Computed values

Q: What does DFT-r2SCAN give for Sc₃NbP₂ (Pmc2₁)?
A: The bulk modulus is 120 GPa.

Q: What does DFT-HSE06 give for n-type conduction in huntite-type holmium aluminum borate?
A: The 600 K Seebeck coefficient when doped to 1e+18 carriers per cubic centimeter is -745 μV K⁻¹, the 600 K Seebeck coefficient when doped to 1e+19 carriers per cubic centimeter is -547 μV K⁻¹, the 600 K Seebeck coefficient when doped to 1e+20 carriers per cubic centimeter is -349 μV K⁻¹ and the 600 K Seebeck coefficient when doped to 1e+21 carriers per cubic centimeter is -154 μV K⁻¹.

Q: What does DFT-r2SCAN give for FeCo (Fd-3m)?
A: The optical absorption per unit volume of a small spherical particle in water between 400 and 700 nm is 16 μm²/μm³ and the optical absorption per unit volume of a small spherical particle in water between 700 and 1350 nm is 5.1 μm²/μm³.

Task: estimate the DFT-r2SCAN result for Zr₂Ag₃ (I4/mmm).
Answer: V/N 19.7 Å^3/atom

Task: estimate the DFT-r2SCAN result for LuBiO₄ (Cmmm).
Answer: calculated Eg (direct) 0.55 eV

Q: What does r2SCAN+rVV10 give for C₆H₆BrNO₂ (P2₁/c)?
A: The Br quadrupolar coupling magnitude is 54.0 MHz and the highest NQR transition frequency for Br is 27.7 MHz.

Q: What does Boltzmann equation in r2SCAN, with Ga's mass set to 27 give for CuGaSe2 (P-4m2) (temperature: 300, mass of: Ga, mass: 27.0)?
A: The average lattice thermal conductivity at 300 K (BTE, r2SCAN) with the atomic mass of one element changed is 9.55 W/m-K, the largest eigenvalue of κ_lat (r2SCAN, phonon BTE, T = 300 K, one element's mass altered) is 10.61 W/m-K, the lowest directional κL at 300 K (r2SCAN, phonon BTE, mass of one element altered) is 7.43 W/m-K, the κL,max/κL,min at 300 K (r²SCAN, BTE, mass of one element modified) is 1.43, the r2SCAN BTE isotope-pure κph at T = 300 K, averaged over directions, with one element assigned a different mass is 9.79 W/m-K and the mean relative phonon linewidth at 300 K (BTE, r2SCAN, one element's mass changed) is 1.40 %.

Q: What does r2SCAN+rVV10 give for Er₂SiBr₂ (P-3m1) (remark: without scattering by electrons)?
A: The lattice thermal conductivity κa at 300 K from r2SCAN BTE calculations is 9.12 W/m-K, the BTE-calculated b-direction phonon thermal conductivity κph at 300 K in r2SCAN is 9.12 W/m-K, the r2SCAN BTE lattice thermal conductivity along c at 300 K is 0.87 W/m-K, the r2SCAN-BTE orientationally averaged lattice thermal conductivity at 300 K in the isotopically pure limit is 6.61 W/m-K and the κL along the highest-κ direction at 300 K (r2SCAN, BTE) is 9.12 W/m-K.

Task: estimate the DFT-HSE06 result for Au on Si's site next to interstitial Fe in diamond cubic Si (Fd-3m) (remark: at or just beyond a band edge in HSE06).
Answer: (2+/1+) charge transition level above the VBM -0.08 eV, (2+/1+) charge transition level below the CBM 1.23 eV, (1-/2-) charge transition level above the VBM 1.18 eV and (1-/2-) charge transition level below the CBM -0.04 eV

Q: What does DFT-r2SCAN give for K₂Cu₃P₄O₁₂F₄ (P2₁/c)?
A: The lattice vibrational free energy at 50 K is 81 meV per atom, the lattice vibrational free energy at 100 K is 79 meV per atom, the lattice vibrational free energy at 200 K is 68 meV per atom, the lattice vibrational free energy at 298 K is 50 meV per atom, the lattice vibrational free energy at 600 K is -38 meV per atom and the lattice vibrational free energy at 1000 K is -206 meV per atom.

Q: What does DFT-r2SCAN give for CrMn₄Ga (C2/m)?
A: The largest sphere-integrated spin magnetic moment is 3.75 μB.

Task: estimate the DFT-r2SCAN result for SrAg₂InAl (Imm2).
Answer: real part of the dielectric constant at a wavelength of 633 nm -12 and ε2 at 633 nm 19